GGA-PBEsol predicts that a substitutional barium impurity at the lanthanum site (Ba_La) (14-fold site) in Ir2La3 [R-3, #148] (1 in 18) has a N(E) within ~0.4 eV of E_F of 0.764 states/eV per atom.

GGA-PBEsol predicts that Zn2Sc3Y3N2 [R-3m, #166] (1 + 1 superlattice) has a N(E) within ~0.4 eV of E_F of 0.821 states/eV per atom, a G_Hill of 69.63 GPa, a Hill-averaged Young's modulus of 168.8 GPa, a Poisson's ratio (Voigt–Reuss–Hill average) of 0.212, an isotropic aggregate V_P of 6.183 km s⁻¹ and a shear sound speed (polycrystalline) of 3.736 km s⁻¹.

HSE12 predicts that Pd2WHfSi2 [Pmn21, #31] has a N(E) within ~0.4 eV of E_F of 0.299 states/eV per atom.

GGA-PBEsol predicts that the neutral strontium self-interstitial (Sr_i) in AlPtSr2 [R3m, #160] (28-atom cell) has a N(E) within ~0.4 eV of E_F of 0.825 states/eV per atom.